Computed values

CsSbSe2 (P21/c) / r2SCAN+rVV10 / volume of the unit cell 602.2 Å³ / number of atoms in the cell 16
Ag3Te6BrCl2 (P1) / PBEsol / volume of the unit cell 339.3 Å³ / number of atoms in the cell 12
Ta3C2S2 (P-3m1) / r²SCAN / volume of the unit cell 102.8 Å³ / number of atoms in the cell 7
Ag2CdPb (Fm-3m) / LDA / volume of the unit cell 317.7 Å³ / number of atoms in the cell 16
NbW3Se8 (Imm2) / GFN1-xTB (tight binding) / volume of the unit cell 443.2 Å³ / number of formula units Z 2
In4SbAs3 (P-43m) / PBE+D3(BJ) / volume of the unit cell 243.7 Å³ / number of formula units Z 1
AlTi2Se4 (C2/m) / r2SCAN+rVV10 / volume of the unit cell 273.4 Å³ / number of formula units Z 2
MnPd (P4/mmm) / r²SCAN / volume of the unit cell (2 atoms) 30.02 Å³ / volume per atom 15.01 Å³
TaW2Mo5 (P4/mmm) / PBEsol / volume of the unit cell 249.6 Å³ / number of formula units Z 2
La8Ru2Ir3 (C2/m) / r²SCAN / volume of the unit cell (Z = 2) 802.1 Å³
SnGeSi (P3m1) / PET-OMAD-S (machine-learned potential) / volume of the unit cell 152.8 Å³ / number of atoms in the cell 6
rock-salt cadmium monoxide / CHGNet 0.3.0 (machine-learned potential) / volume of the unit cell (Z = 4) 109.2 Å³ / volume per atom 13.65 Å³
Ti5Ir3 (P4/mmm) / HISS / volume of the unit cell (Z = 1) 119.4 Å³
Ti3Nb3Ga2 (Pmm2) / PET-MAD-S 1.6 (machine-learned potential) / volume of the unit cell 133.0 Å³ / number of atoms in the cell 8 / volume per atom 16.63 Å³
MnCu8 (I4/mmm) / r2SCAN+rVV10 / volume of the unit cell (Z = 2) 210.2 Å³ / volume per atom 11.68 Å³
SrPd2GaSi (P4/nmm) / PBEsol / volume of the unit cell 187.1 Å³ / number of atoms in the cell 10 / volume per atom 18.71 Å³